Simulation summary

PBEsol gives ZrTaNb2N4 (P3m1) a unit cell volume of 85.78 Å³, a number of formula units Z of 1 and a volume per atom of 10.72 Å³. r2SCAN predicts that MgSc2Se4 (I-42d) has a unit cell volume (Z = 4) of 664.4 Å³. r2SCAN predicts that intermetallic PtCu (Cmcm, No. 63) has a unit cell volume (8 atoms) of 108.1 Å³. PBEsol gives intermetallic CsLi5Bi2 (P3m1, No. 156) a unit cell volume of 224.3 Å³ and a number of formula units Z of 1. MACE-MPA-0+D3(BJ) (machine-learned potential) gives Cu2SrCaMg2Si2N6 (C2, No. 5) a unit cell volume of 336.5 Å³ and a number of atoms in the cell of 28. SCAN gives magnesium zinc selenide (Mg3Zn2Se5) (I-4m2, No. 119) a unit cell volume of 491.7 Å³ and a number of formula units Z of 2. rev-vdW-DF2 predicts that ZrSnCl6 (P-31m) has a unit cell volume (8 atoms) of 242.5 Å³ and a volume per atom of 30.31 Å³. r2SCAN predicts that intermetallic NdZnIn (P63/mmc, No. 194) has a unit cell volume (6 atoms) of 146.9 Å³. PBEsol gives tungsten trioxide (Cmcm, No. 63) a unit cell volume of 222.7 Å³ and a number of formula units Z of 4. r2SCAN gives lithium gadolinium copper antimonide (LiGdCu2Sb2) (P-3m1, No. 164) a unit cell volume (6 atoms) of 118.6 Å³. PBE gives lithium calcium titanium oxide (Li2CaTiO4) (I-42m, No. 121) a unit cell volume of 185.3 Å³ and a number of formula units Z of 2. HSE06 predicts that PtW8O23 (P1) has a unit cell volume of 453.8 Å³ and a number of formula units Z of 1. HSE06 predicts that cadmium molybdenum fluoride (CdMoF6) (R-3, No. 148) (remark: doubtful: it relaxed to a cell whose proportions differ from the given one's by over 8%) has a unit cell volume (hexagonal axes) of 400.8 Å³, a number of atoms in the cell of 24 and a volume per atom of 16.70 Å³. MACE-MPA-0+D3(BJ) (machine-learned potential) predicts that In3AsS2Se4 (Cm, No. 8) has a unit cell volume of 466.6 Å³ and a number of formula units Z of 2. PBEsol predicts that Ni4GeSi3 (R3, No. 146) has a unit cell volume (hexagonal axes) of 277.0 Å³ and a number of formula units Z of 3. r2SCAN gives aluminum (Cmcm, No. 63) a unit cell volume of 69.02 Å³ and a number of atoms in the cell of 4. rSCAN predicts that Pb5Si2C (Cmm2, No. 35) has a unit cell volume (16 atoms) of 436.7 Å³. r²SCAN+rVV10 predicts that barium sulfide (F-43m, No. 216) has a unit cell volume (8 atoms) of 343.4 Å³ and a volume per atom of 42.93 Å³. PBEsol predicts that intermetallic Sr2IrCu (R3m, No. 160) has a unit cell volume (hexagonal axes, 12 atoms) of 359.8 Å³. r²SCAN+D3(BJ) predicts that CuSe2O5 (C2/c) (remark: not the ground state) has a unit cell volume of 433.4 Å³ and a number of formula units Z of 4. r²SCAN+rVV10 predicts that KMn4AsSe3 (Cmcm, No. 63) has a unit cell volume (36 atoms) of 845.3 Å³. r2SCAN gives yttrium lead oxide (Y2Pb2O7) (Fd-3m, No. 227) a unit cell volume (88 atoms) of 1223 Å³. PET-OMat-S (machine-learned potential) predicts that HfTa2Si6 (C222) has a unit cell volume (Z = 2) of 273.3 Å³. r2SCAN predicts that Ti5Si3 (I4/mcm) has a unit cell volume (32 atoms) of 484.8 Å³.